Within r2SCAN+rVV10, LiAlC in R-3m is found to have a net moment of 0.00 μB/formula unit.

Within LAK, Sr2ZrRuO6 in No. 87 (remark: another spin order may be lower) is found to have a net moment of 2.0 μB/formula unit.

Ni2CoCuIn2 in P3m1 was studied in DFT (PBEsol) (remark: another spin order may be lower), where its net moment equals 0.76 μB/formula unit.

Lu2O2(SO3) in No. 2 was studied in r2SCAN meta-GGA, where its net moment equals 0.00 μB/formula unit.

Within r2SCAN+U, Mg3V2O5 in C2/m is found to have a net moment of 0.00 μB/formula unit.

Within r2SCAN meta-GGA, LiBPO4F in No. 4 is found to have a net moment of 0.00 μB/formula unit.

BaSm2MgO5 in No. 127 was studied in r2SCAN meta-GGA (remark: 4f moments left out), where its net moment equals 0.00 μB/formula unit.

Within r2SCAN meta-GGA, K3Na2OsO6 in No. 12 is found to have a net moment of 0.00 μB/formula unit.